Calculated properties

Within PET-OMAD-S (machine-learned potential), GeBi2S2Te2 in Pmm2 (at 0.5 GPa) is found to have a volume per atom of 28.0 A^3/atom.